[r²SCAN] La3CuSnSe7 (P63): explicit (electron-phonon) part of the temperature derivative of the energy gap at 300 K = -0.70 meV/K, constant-volume zero-point band-gap renormalisation = -112 meV, phonon-induced band gap shift at 300 K (fixed lattice, including zero-point motion) = -262 meV
[r²SCAN] Eu2PdSi3 (No. 191): compression modulus = 77 GPa